Calculated properties

r²SCAN run on BaSrPdAu (Amm2) finished: interband ε2 (0.5 eV) = 19, interband ε2 (0.75 eV) = 22, interband ε2 (1 eV) = 13, interband ε2 (1.25 eV) = 12, interband ε2 (1.5 eV) = 18, interband ε2 (2 eV) = 10
r²SCAN run on Y₂Cu₂Sn (P4/mbm) finished: interband ε2 (0.5 eV) = 46, interband ε2 (0.75 eV) = 31, interband ε2 (1 eV) = 36, interband ε2 (1.25 eV) = 32, interband ε2 (1.5 eV) = 21, interband ε2 (2 eV) = 16